Calculated properties

Crystal	Space group	Functional	B/G ratio	P-wave velocity V<sub>P</sub> [km s⁻¹]	Transverse sound velocity [km s⁻¹]	v<sub>m</sub> [km s⁻¹]	Debye temperature (Θ<sub>D</sub>) [K]	Minimum lattice thermal conductivity [W/m·K]
FeGeIrO<sub>6</sub>	P-31c, #163	r2SCAN+U	2.16	6.57	3.52	3.93	539	1.6
La<sub>11</sub>Y<sub>5</sub>O<sub>24</sub>	C2, #5	r2SCAN	2.65	5.75	2.88	3.23	372	0.96